When Fe3Al (P4/mmm) is calculated with r²SCAN, the magnetic moment per atom is 1.9 μB per atom. Experiment gives Fe3Al (Fm-3m) a saturation moment per atom of 1.3 μB.